Computed values

Within HSE06 fit to orders, GeMn6Po4 in I4/mmm, No. 139 (transition: Néel) is found to have a MFA antiferromagnetic ordering temperature T_N by total-energy mapping with the HSE06 hybrid functional of 997 K, a Curie-Weiss temperature from HSE06 energy mapping of -1480 K, a magnon bandwidth from HSE06 energy mapping of 111 meV and a spin-wave velocity (HSE06, total-energy mapping) of 29.3 km s⁻¹.